Computed values

formula & theory & remark & result \\
\hline
film of tetragonal ZnF2 (110) on tetragonal MgSb2O6 (001), coincidence cell 3 & r²SCAN+rVV10 with HSE06 band edges & - & valence band discontinuity ΔEv (positive if higher in ZnF2) -0.781 eV; conduction band discontinuity ΔEc (positive if higher in ZnF2) 2.10 eV \\
Fd-3m Si(100) on P21/c Bi2O3(10-1) & r²SCAN+rVV10 with HSE06 band edges & - & valence band discontinuity ΔEv (positive if higher in Si) 1.61 eV \\
R-3m KNdTe2(0001) on R-3m KErTe2(0001), fit 3 & r²SCAN+rVV10 with HSE06 band edges & 4f levels left out & valence band discontinuity ΔEv (positive if higher in KNdTe2) -0.134 eV; conduction band discontinuity ΔEc (positive if higher in KNdTe2) -0.191 eV \\
film of cubic Mg2Ge (111) on trigonal BaMg2P2 (0001) & r²SCAN+rVV10 with HSE06 band edges & - & valence band discontinuity ΔEv (positive if higher in Mg2Ge) 1.46 eV; conduction band discontinuity ΔEc (positive if higher in Mg2Ge) 0.121 eV \\
film of cubic K2Se (111) on rhombohedral Sr3P2O8 (0001) & r²SCAN+rVV10 with HSE06 band edges & - & valence band discontinuity ΔEv (positive if higher in K2Se) 2.03 eV; conduction band discontinuity ΔEc (positive if higher in K2Se) -2.54 eV \\
film of rhombohedral RbHoS2 (0001) on orthorhombic BaCu2Se2 (101) & r²SCAN+rVV10 with HSE06 band edges & 4f levels left out & valence band discontinuity ΔEv (positive if higher in RbHoS2) -1.06 eV; conduction band discontinuity ΔEc (positive if higher in RbHoS2) 0.409 eV \\
film of cubic TmN (100) on cubic RuGe (100) & r²SCAN+rVV10 with HSE06 band edges & 4f levels left out & valence band discontinuity ΔEv (positive if higher in TmN) -0.743 eV; conduction band discontinuity ΔEc (positive if higher in TmN) -0.358 eV \\
P-4m2 Ga2AsP(001) [zincblende (100)] on I-42d SiO2(001) & r²SCAN+rVV10 with HSE06 band edges & - & valence band discontinuity ΔEv (positive if higher in Ga2AsP) 4.10 eV; conduction band discontinuity ΔEc (positive if higher in Ga2AsP) -1.96 eV \\
film of hexagonal BaNiO3 (10-10) on tetragonal KAgO (101) & r²SCAN+rVV10 with HSE06 band edges & - & valence band discontinuity ΔEv (positive if higher in BaNiO3) -1.09 eV; conduction band discontinuity ΔEc (positive if higher in BaNiO3) -0.851 eV \\
film of tetragonal ZnSnAs2 (110) on cubic AlAs (110) & r²SCAN+rVV10 with HSE06 band edges & not checked against measurements & valence band discontinuity ΔEv (positive if higher in ZnSnAs2) 0.69 eV; conduction band discontinuity ΔEc (positive if higher in ZnSnAs2) -0.65 eV \\
Pbam PbZrO3(011) on P42/mnm TiO2(100) & r²SCAN+rVV10 with HSE06 band edges & - & valence band discontinuity ΔEv (positive if higher in PbZrO3) 0.827 eV; conduction band discontinuity ΔEc (positive if higher in PbZrO3) 0.986 eV \\
film of trigonal Ge3N4 (10-10) on tetragonal AlInP2 (100) [zincblende (110)] & r²SCAN+rVV10 with HSE06 band edges & - & valence band discontinuity ΔEv (positive if higher in Ge3N4) -1.42 eV; conduction band discontinuity ΔEc (positive if higher in Ge3N4) 0.219 eV \\
film of cubic SrTiO3 (100) on rhombohedral RbLaO2 (10-14) & r²SCAN+rVV10 with HSE06 band edges & - & valence band discontinuity ΔEv (positive if higher in SrTiO3) 0.294 eV; conduction band discontinuity ΔEc (positive if higher in SrTiO3) -1.12 eV \\
film of rhombohedral Al2O3 (01-12) on monoclinic NiWO4 (010) & r²SCAN+rVV10 with HSE06 band edges & - & valence band discontinuity ΔEv (positive if higher in Al2O3) 0.391 eV; conduction band discontinuity ΔEc (positive if higher in Al2O3) 4.70 eV \\
Pna21 BiInO3(100) on P42/mnm SnO2(100) & r²SCAN+rVV10 with HSE06 band edges & - & valence band discontinuity ΔEv (positive if higher in BiInO3) 1.34 eV; conduction band discontinuity ΔEc (positive if higher in BiInO3) 2.33 eV \\
film of orthorhombic BiTaO4 (010) on orthorhombic LaBO3 (011) & r²SCAN+rVV10 with HSE06 band edges & - & valence band discontinuity ΔEv (positive if higher in BiTaO4) 0.691 eV; conduction band discontinuity ΔEc (positive if higher in BiTaO4) -1.83 eV \\
I41/amd TiO2(101) on P212121 BaGeO3(001) & r²SCAN+rVV10 with HSE06 band edges & - & valence band discontinuity ΔEv (positive if higher in TiO2) -0.0569 eV; conduction band discontinuity ΔEc (positive if higher in TiO2) -1.97 eV \\
film of cubic Ge (100) on tetragonal Ca2ZnN2 (001) & r²SCAN+rVV10 with HSE06 band edges & - & valence band discontinuity ΔEv (positive if higher in Ge) 0.543 eV; conduction band discontinuity ΔEc (positive if higher in Ge) -0.385 eV \\
R-3 MgTiO3(10-14) on Pnma GdGaO3(100) & r²SCAN+rVV10 with HSE06 band edges & 4f levels left out & valence band discontinuity ΔEv (positive if higher in MgTiO3) -0.14 eV; conduction band discontinuity ΔEc (positive if higher in MgTiO3) -0.70 eV \\
Pnnm Bi2O2S(021) on P-3m1 La2O3(01-11) & r²SCAN+rVV10 with HSE06 band edges & - & valence band discontinuity ΔEv (positive if higher in Bi2O2S) 1.37 eV \\
film of trigonal Mg3Sb2 (0001) on cubic Si (111) & r²SCAN+rVV10 with HSE06 band edges & - & valence band discontinuity ΔEv (positive if higher in Mg3Sb2) 0.47 eV \\
film of monoclinic GdTaO4 (001) on HfO2 (010) (Pbca) & r²SCAN+rVV10 with HSE06 band edges & 4f levels left out & valence band discontinuity ΔEv (positive if higher in GdTaO4) 0.22 eV; conduction band discontinuity ΔEc (positive if higher in GdTaO4) -0.18 eV \\
P63mc CuI(11-20) on Fm-3m LuN(100) & r²SCAN+rVV10 with HSE06 band edges & - & valence band discontinuity ΔEv (positive if higher in CuI) -0.33 eV; conduction band discontinuity ΔEc (positive if higher in CuI) 1.20 eV \\
P63mc BeO(0001)A on R-3c LaAlO3(0001) & r²SCAN+rVV10 with HSE06 band edges & - & valence band discontinuity ΔEv (positive if higher in BeO) 0.461 eV; conduction band discontinuity ΔEc (positive if higher in BeO) 4.81 eV \\
film of tetragonal MgF2 (100) on orthorhombic CaTiO3 (001) & r²SCAN+rVV10 with HSE06 band edges & - & valence band discontinuity ΔEv (positive if higher in MgF2) -2.59 eV; conduction band discontinuity ΔEc (positive if higher in MgF2) 3.12 eV \\
film of orthorhombic CaMnO3 (010) on tetragonal K2HgO2 (001) & r²SCAN+rVV10 with HSE06 band edges & - & valence band discontinuity ΔEv (positive if higher in CaMnO3) 0.537 eV; conduction band discontinuity ΔEc (positive if higher in CaMnO3) -0.839 eV \\
film of cubic GaSb (111)A on rhombohedral Ca2PI (0001) & r²SCAN+rVV10 with HSE06 band edges & - & valence band discontinuity ΔEv (positive if higher in GaSb) 0.583 eV; conduction band discontinuity ΔEc (positive if higher in GaSb) -1.13 eV \\
film of tetragonal HfO2 (101) on tetragonal ZrGeO4 (112), coincidence cell 2 & r²SCAN+rVV10 with HSE06 band edges & - & valence band discontinuity ΔEv (positive if higher in HfO2) -0.0353 eV; conduction band discontinuity ΔEc (positive if higher in HfO2) 0.447 eV \\
film of tetragonal Cu2ZnSiTe4 (001) on tetragonal ZrO2 (001) & r²SCAN+rVV10 with HSE06 band edges & - & valence band discontinuity ΔEv (positive if higher in Cu2ZnSiTe4) 4.77 eV; conduction band discontinuity ΔEc (positive if higher in Cu2ZnSiTe4) -0.05 eV \\
film of rhombohedral SnSb2Te4 (0001) on monoclinic Ta2O5 (100) & r²SCAN+rVV10 with HSE06 band edges & - & valence band discontinuity ΔEv (positive if higher in SnSb2Te4) 4.17 eV; conduction band discontinuity ΔEc (positive if higher in SnSb2Te4) -0.30 eV \\
film of cubic ScF3 (100) on cubic Co3O4 (100) & r²SCAN+rVV10 with HSE06 band edges & - & valence band discontinuity ΔEv (positive if higher in ScF3) -2.62 eV; conduction band discontinuity ΔEc (positive if higher in ScF3) 2.97 eV \\
film of hexagonal CaIn2P2 (10-10) on cubic NaBr (100) & r²SCAN+rVV10 with HSE06 band edges & - & valence band discontinuity ΔEv (positive if higher in CaIn2P2) 4.47 eV; conduction band discontinuity ΔEc (positive if higher in CaIn2P2) 0.27 eV \\